Formula	Symmetry	Case	experiment	Theory	Remark	Result
Pd5InTe	P4/mmm	-	-	DFT-r2SCAN	-	colour CIELAB (L*) 84; colour CIELAB (a*) 1; colour CIELAB (b*) 4; colour CIELAB (C*) 5
amorphous Hf0.7Ga0.3O1.85 on InGaP2	-	-	-	r2SCAN with hybrid band edges	a learned potential made the glass; this method failed its lab check	electron barrier 1.644 eV; hole barrier 2.582 eV
LuNi4Sn	F-43m	(100) surface, no spin	-	DFT-r2SCAN	-	work function 3.51 eV
In3PtRh2Y3	P-62m	-	-	DFT-r2SCAN	-	elastic constant (C11) 143 GPa; elastic constant (C12) 96.3 GPa; elastic constant (C13) 91.3 GPa; elastic constant (C33) 128 GPa; elastic constant (C44) 48.6 GPa
Ag(110) (Fm-3m)/TlBiS2(10-14) (R-3m)	-	-	-	r2SCAN+rVV10	-	shortest distance across 2.53 Å; interface dipole 0.469 eV
Rb2CaMgSb2	P-4m2	-	-	r2SCAN+rVV10	-	calculated least direct gap with spin-orbit coupling 1.55 eV
AgEuFSe	P4/nmm	+1% [110] uniaxial strain	-	PET-OMat-S (machine-learned potential)	-	energy relative to the unstrained cell 0.410 meV/atom; uniaxial stress, positive in tension 0.633 GPa
CaN10Sr4Ti4V	P21/m	-	-	DFT-r2SCAN	-	net moment 0.00 μB per atom
CaSn3 on Si(110)	-	-	-	r2SCAN with HSE06 band edges	this method failed its lab check	electron barrier 0.64 eV; hole barrier 0.48 eV
SmPtP	P-6m2	-	-	DFT-r2SCAN	-	field gradient Vzz (P) -4.53 ×10²¹ V/m²; field gradient's asymmetry (P) 0.00
BaGa2GeSe6 (BGGSe)	P1	evaluated at temperature T = 300 K	-	r2SCAN+rVV10	-	frequency below which heat is carried (50%) 28 cm-1; frequency below which heat is carried (90%) 106 cm-1
IrNi8S8	Fm-3m	-	-	DFT-r2SCAN	-	net moment 0.21 μB per atom
scheelite-type barium tungstate	-	-	a = 5.613, c = 12.72 Å (tetragonal)	rVV10	-	lattice constant a 5.667 Å; lattice constant c 12.723 Å
Ge3Nb3Ti2	Cmcm	-	-	DFT-r2SCAN	-	electrons per atom (filled shells, Ti 3d) 3.0; band centre from the Fermi level (filled shells, Ti 3d) -1.74 eV; electrons per atom (filled shells, Nb 4d) 4.3; band centre from the Fermi level (filled shells, Nb 4d) -2.17 eV; electrons per atom (filled shells, Ge 4s) 1.3; band centre from the Fermi level (filled shells, Ge 4s) -9.35 eV
Ca3Pd4Sn2	C2/m	-	-	DFT-r2SCAN	-	states at the Fermi level per eV per atom of its element (Ca 3d) 0.23; states at the Fermi level per eV per atom of its element (Pd 4d) 0.21; states at the Fermi level per eV per atom of its element (Sn 5s) 0.038; states at the Fermi level per eV per atom of its element (Sn 5p) 0.68
GaIrO5Sr	C2/c	-	-	DFT-r2SCAN	elastically unstable	elastic constant (C46) 34.7 GPa
IrTiW2	P42/mmc	-	-	DFT-HSE06	-	density of states within about 0.2 eV of the Fermi level 0.655 states/eV per atom
AuBaFSe	Cmme	negative charge carriers (e⁻)	-	r2SCAN + spin-orbit coupling	-	highest power factor over relaxation time (300 K) 5.8 ×10¹⁰ W/(m K² s); highest power factor over relaxation time (600 K) 18 ×10¹⁰ W/(m K² s); highest power factor over relaxation time (900 K) 31 ×10¹⁰ W/(m K² s)
PtGaAl	Cmce	-	-	DFT-r2SCAN	-	density 9.64 g/cm³; energy above competing phases 43 meV/atom; cohesive energy 4.80 eV/atom; states at Fermi level 0.33 per eV per atom
Mg2O3Zn	Immm	temperature: 300	-	DFT-r2SCAN	-	share of the heat-carrying phonons' scattering that is by four-phonon collisions at 300 K by the Boltzmann equation in r2SCAN 10.1 %; free path beyond which half of the heat is carried at 300 K by the Boltzmann equation in r2SCAN 200.5 nm
Sr2Pd6CuGe	C2/m	-	-	DFT-r2SCAN	-	mean Bader basin volume (Sr) 19.0 Å³; mean Bader basin volume (Pd) 22.1 Å³; mean Bader basin volume (Cu) 15.9 Å³; mean Bader basin volume (Ge) 16.4 Å³
PbSe (lead selenide)	P63/mmc	-	-	r2SCAN+rVV10	-	field gradient Vzz (Pb) 3.04 ×10²¹ V/m²; field gradient's asymmetry (Pb) 0.00; field gradient Vzz (Se) -1.69 ×10²¹ V/m²; field gradient's asymmetry (Se) 0.00
Ni4YZn	P-6m2	-	-	DFT-r2SCAN	-	net moment 0.04 μB per atom
GeMgO12S3	R3c	-	-	DFT-r2SCAN	-	elastic constant (C11) 112 GPa; elastic constant (C12) 31.5 GPa; elastic constant (C13) 88.0 GPa; elastic constant (C33) 154 GPa; elastic constant (C44) 60.7 GPa; elastic constant (C14) -16.4 GPa